{"compound": "LiMgPdSn-type MnCoNiAl", "method": "r²SCAN", "remark": "metallic, and in good metals electrons carry most of the heat", "Pugh ratio (K/G)": 1.63, "compressional wave velocity [km s⁻¹]": 6.86, "speed of sound (transverse waves) [km s⁻¹]": 3.99, "mean sound velocity vm [km s⁻¹]": 4.42, "θ_Debye [K]": 579, "minimum lattice thermal conductivity κ_min [W/(m·K)]": 1.6}
{"compound": "Tl2UO4", "space_group": "Cmce", "method": "r2SCAN+rVV10", "volume [A^3/atom]": 18.6}
{"compound": "quartz (SiO2)", "space_group": "P3221", "system": "magnesium-arsenic pair (Mg_Si–As_Si)", "method": "HSE06", "remark": "As_Si–Mg_Si(-3) has rearranged away from the named sites; the host may rearrange around As_Si–Mg_Si(-3); As_Si–Mg_Si(-3) may not be converged", "metastable (-3/-2) charge transition level above the VBM [eV]": 6.28, "metastable (-3/-2) charge transition level below the CBM [eV]": 1.50}
{"compound": "Ge2SeS", "space_group": "R3m", "system": "(10-11) surface", "method": "r²SCAN", "remark": "perhaps lowered by a distortion", "surface energy σ [J m-2]": 0.33}
{"compound": "Lu6IrBr10", "space_group": "P-1", "method": "r2SCAN+rVV10", "electron mass 25° off the [10−1] direction [m₀]": 2.2, "electron effective mass at 18° from the b axis [m₀]": 2.9, "electron mass 17° off the [111] direction [m₀]": 8.8}
{"compound": "Sr6Ag2Al", "space_group": "Fmmm", "method": "r²SCAN", "ωp [eV]": 2.49, "RMS Fermi velocity [×10⁵ m/s]": 3.71, "resistivity–mean free path product (ρλ) [×10⁻¹⁶ Ω m²]": 32.7, "min. plasma freq. [eV]": 1.90, "maximum plasma energy ħω_p [eV]": 3.35, "electrical resistivity times electron mean free path (ρ·λ) for transport along the best axis [×10⁻¹⁶ Ω m²]": 20.1}
{"compound": "Sr3SnSe4", "space_group": "Pmm2", "system": "holes", "method": "r2SCAN + SOC", "remark": "The undoped crystal's own electrons and holes change the coefficient by 10 μV/K or more up to 10¹⁸ per cm³ at 900 K, and the second set's often at heavier doping and lower temperature too. Those values hang on the gap, and on giving electrons and holes the same relaxation time. r2SCAN usually makes a gap too narrow. HSE06 gives these bands a gap of 0.98 eV", "Seebeck coefficient at 900 K and a carrier concentration of 1e+18 cm⁻³ [μV K⁻¹]": 466, "Seebeck coefficient at 900 K and a carrier concentration of 1e+19 cm⁻³ [μV K⁻¹]": 349, "Seebeck coefficient at 900 K and a carrier concentration of 1e+20 cm⁻³ [μV K⁻¹]": 169, "Seebeck coefficient at 900 K and a carrier concentration of 1e+21 cm⁻³ [μV K⁻¹]": 64}
{"compound": "CaGa2As2", "space_group": "R-3m", "method": "r²SCAN", "remark": "may be too low, without LO-TO splitting", "phonon cut-off frequency ν_max [cm^-1]": 282}
{"compound": "CoSnO2", "space_group": "P63/mmc", "method": "PET-OMat-S (machine-learned potential)", "minimum optical phonon frequency ω_min at the Γ point (imaginary modes negative) [cm^-1]": 17.91}
{"compound": "Co2AlGe", "space_group": "P4/mmm", "method": "r²SCAN", "formation enthalpy [eV atom⁻¹]": -0.26}
{"compound": "NaOs(PO4)2", "space_group": "C2/m", "method": "r²SCAN", "electron effective mass along a [m₀]": 5.6, "electron effective mass along b [m₀]": 12}
{"compound": "K5PdO2I", "space_group": "P4/mmm", "system": "substitutional strontium on the potassium site (Sr_K) (14-fold site), substituted fraction x = 1/20", "method": "HSE06", "calculated maximum bandgap in the neighbourhood of the Fermi energy [eV]": 1.483, "calculated energy of the lowest unoccupied state relative to the highest occupied state [eV]": 0.000}
{"compound": "Ruddlesden–Popper La4Co3O10", "space_group": "P21/c", "method": "r²SCAN", "formation enthalpy [eV atom⁻¹]": -2.73}
{"compound": "PtP2", "space_group": "Pnnm", "method": "r²SCAN", "Pt 5d electron count per atom (filled states)": 8.6, "centre of gravity of the occupied Pt 5d states with respect to the top of the valence band [eV]": -5.29, "P 3p electron count per atom (filled states)": 3.5, "centre of gravity of the occupied P 3p states with respect to the top of the valence band [eV]": -4.84}
{"compound": "GdPtAl", "space_group": "Pnma", "method": "r²SCAN", "remark": "metallic, and in good metals electrons carry most of the heat", "Pugh ratio (K/G)": 3.04, "compressional wave velocity [km s⁻¹]": 4.00, "speed of sound (transverse waves) [km s⁻¹]": 1.91, "mean sound velocity vm [km s⁻¹]": 2.15, "θ_Debye [K]": 236, "minimum lattice thermal conductivity κ_min [W/(m·K)]": 0.59}
{"compound": "GaGeP", "space_group": "P3m1", "method": "Hartree-Fock+SOC", "minimum optical phonon frequency ω_min at the Γ point (imaginary modes negative) [cm^-1]": 82.59}